Simulation summary

| compound | space group | functional | energy above hull [meV/atom] | cohesive energy [eV/atom] | states at Fermi level [per eV per atom] | unenhanced Sommerfeld coefficient [mJ/(mol K²)] | density [g/cm³] | formation energy with spin-orbit coupling [eV/atom] |
|---|---|---|---|---|---|---|---|---|
| PtRh3Sr2Ge4 | #115 | r2SCAN | 98 | 4.87 | 0.69 | 16.3 | 8.52 | -0.748 |